Computed values

We ran r²SCAN+SOC on C2H4O6P2Sn2 (P21/c) and found that its valence spin splitting is 0.00 meV, its valence spin splitting coefficient α is 0.00 eV Å, its conduction spin splitting is 0.00 meV and its conduction spin splitting coefficient α is 0.00 eV Å.
When BaSrAl4O8 (P-31m) is calculated with r²SCAN+SOC, the valence spin splitting is 0.00 meV, the valence spin splitting coefficient α is 0.00 eV Å, the conduction spin splitting is 0.00 meV and the conduction spin splitting coefficient α is 0.00 eV Å.
We ran r²SCAN+SOC on HgP2 (P21/c) and found that its valence spin splitting is 0.00 meV, its valence spin splitting coefficient α is 0.00 eV Å, its conduction spin splitting is 0.00 meV and its conduction spin splitting coefficient α is 0.00 eV Å.
When C17H19N (P-1) is calculated with r²SCAN+SOC, the valence spin splitting is 0.00 meV, the valence spin splitting coefficient α is 0.00 eV Å, the conduction spin splitting is 0.00 meV and the conduction spin splitting coefficient α is 0.00 eV Å.
We ran r²SCAN+SOC on PoCl6F2 (P-1) and found that its valence spin splitting is 0.00 meV, its valence spin splitting coefficient α is 0.00 eV Å, its conduction spin splitting is 0.00 meV and its conduction spin splitting coefficient α is 0.00 eV Å.
When tetragonal Tl3PbBr5 is calculated with r²SCAN+SOC, the valence spin splitting is 13 meV, the conduction spin splitting is 76 meV and the conduction spin splitting coefficient α is 0.30 eV Å.
We ran r²SCAN+SOC on NaLa2CuS4 (Cmcm) and found that its valence spin splitting is 0.00 meV, its valence spin splitting coefficient α is 0.00 eV Å, its conduction spin splitting is 0.00 meV and its conduction spin splitting coefficient α is 0.00 eV Å.
We ran r²SCAN+SOC on K2CuAuBr6 (I4/mmm) and found that its valence spin splitting is 0.00 meV, its valence spin splitting coefficient α is 0.00 eV Å, its conduction spin splitting is 0.00 meV and its conduction spin splitting coefficient α is 0.00 eV Å.